InGaSb2(001) (P-4m2) [zincblende (100)] with a Ba2SnO4(001) (I4/mmm) overlayer was studied in r²SCAN+rVV10 with HSE06 band edges, where its valence band offset ΔE_v (positive if lower in the substrate) equals -2.82 eV and its conduction band offset ΔE_c (positive if lower in the substrate) equals 1.48 eV.
AlInP2(100) (P-4m2) [zincblende (110)] with a MoO3(100) (Pnma) overlayer was studied in r²SCAN+rVV10 with HSE06 band edges, where its valence band offset ΔE_v (positive if lower in the substrate) equals -2.63 eV and its conduction band offset ΔE_c (positive if lower in the substrate) equals -1.61 eV.